Calculations on A15 Nb₃Sb with GGA-PBE yield a volume of the unit cell of 148.1 Å³ and a number of atoms in the cell of 8.

Calculations on Au₈In₂Sb [P1̄] with r²SCAN yield a cell volume V of 225.8 Å³ and a number of formula units Z of 1.

Calculations on Nb₂TiSnS₈ [P1̄] with rev-vdW-DF2 yield a unit cell volume of 249.4 Å³ and a number of atoms in the cell of 12.

Calculations on Ta₂CuAl₅ [P4/mmm] with EAM (force field) yield a volume of the unit cell of 128.7 Å³ and a number of formula units Z of 1.

With r²SCAN, we obtain for RuNiAu₂ [P4mm] (remark: doubtful: the cells may be in different spin or electronic states, so their differences needn't come from the stated change) a unit-cell volume of 59.23 Å³ and a number of formula units Z of 1.

Calculations on KScHf2O6 [Pmm2] with MACE-MPA-0 (machine-learned potential) yield a unit-cell volume of 144.6 Å³ and a number of formula units Z of 1.

Calculations on V₂WSi₆ [C222] with r2SCAN-L yield a unit-cell volume of 232.2 Å³ and a number of formula units Z of 2.

With rev-vdW-DF2, we obtain for Ti₃S₄Te₂ [P3m1] a unit cell volume (Z = 1) of 192.3 Å³.

Calculations on InGa₆Sb₃As₄ [R3m] with SevenNet-l3i5 (machine-learned potential) yield a volume of the unit cell (hexagonal axes, 42 atoms) of 1134 Å³.

Calculations on zinc silicate-IV with r²SCAN yield a volume of the conventional unit cell of 644.6 Å³ and a number of atoms in the cell of 56.

Calculations on RbSbCrO₄ [R3̄] with PBE+U yield a unit cell volume (hexagonal axes) of 745.5 Å³ and a number of formula units Z of 6.

With GGA-PBEsol, we obtain for β-SrSi2 [I41/amd] a unit cell volume of 264.1 Å³ and a number of formula units Z of 4.

Calculations on LiTaN2 [R-3m] with GGA-PBE yield a unit cell volume (hexagonal axes, Z = 3) of 151.6 Å³.

Calculations on CaLa₂Cu₆ [P6/mmm] with r²SCAN yield a unit cell volume (9 atoms) of 182.5 Å³ and a volume per atom of 20.28 Å³.

With PET-MAD-S 1.6 (machine-learned potential), we obtain for Na₂Au [I4/mcm] a unit cell volume of 297.4 Å³ and a number of formula units Z of 4.

Calculations on Nb₃Ga₂C [P4₁32] with r2SCAN+D3(BJ) yield a cell volume of 346.7 Å³ and a number of atoms in the cell of 24.

With HSE, we obtain for ZnBeS₂ [Pmc2₁] a volume of the unit cell of 135.8 Å³, a number of atoms in the cell of 8 and a volume per atom of 16.97 Å³.

With GGA-PBEsol, we obtain for CsRbCa2P2 [P4mm] a conventional cell volume of 196.8 Å³ and a number of atoms in the cell of 6.

With DFT-LDA, we obtain for SnPbSi₆ [P4̄2m] a volume of the unit cell (8 atoms) of 185.1 Å³ and a volume per atom of 23.14 Å³.

Calculations on cubic aluminum arsenide with PBE+D3(BJ) yield a unit cell volume (Z = 4) of 182.3 Å³ and a volume per atom of 22.79 Å³.

With r²SCAN, we obtain for WNi₃Pd [Cm] a volume of the unit cell (10 atoms) of 122.8 Å³ and a volume per atom of 12.28 Å³.

Calculations on Mo₂WRu₃Ni₆ [C2/m] with PET-OMat-S (machine-learned potential) yield a cell volume V of 305.2 Å³ and a number of atoms in the cell of 24.

With r2SCAN+rVV10, we obtain for RbInBr2 [Pmmn] a unit cell volume of 301.8 Å³ and a number of atoms in the cell of 8.

With rev-vdW-DF2, we obtain for ScGe₂SbTe₅ [P3m1] a unit cell volume (9 atoms) of 262.5 Å³ and a volume per atom of 29.16 Å³.

Calculations on Mo [Fm-3m] with LAK yield a volume of the unit cell of 66.42 Å³, a number of atoms in the cell of 4 and a volume per atom of 16.60 Å³.

With GGA-PBE, we obtain for IrNi₄Si₁₀ [Immm] a volume of the conventional unit cell (Z = 2) of 414.8 Å³.

Calculations on aluminium oxychloride (AlOCl) [Pca2₁] with rVV10 yield a unit cell volume (Z = 4) of 224.2 Å³ and a volume per atom of 18.68 Å³.

Calculations on fcc cesium with rVV10 yield a cell volume V (4 atoms) of 405.2 Å³ and a volume per atom of 101.3 Å³.

Calculations on Ti₃CoIr₂Rh₃Al₃ [Imm2] with HSE yield a unit-cell volume (Z = 2) of 327.8 Å³ and a volume per atom of 13.66 Å³.

Calculations on ordered Ge₀.₃₇₅Sn₀.₂₅Si₀.₃₇₅ [Cm] with GGA-PBEsol yield a volume of the conventional unit cell of 389.0 Å³, a number of atoms in the cell of 16 and a volume per atom of 24.31 Å³.

Calculations on KTlS2 [P-6m2] with r²SCAN yield a unit cell volume of 121.5 Å³ and a number of formula units Z of 1.

With r²SCAN, we obtain for Mn₆NiBi₂ [P6̄2m] (remark: not the ground state; doubtful: it relaxed to a cell whose proportions differ from the given one's by over 8%) a unit cell volume (Z = 1) of 172.2 Å³.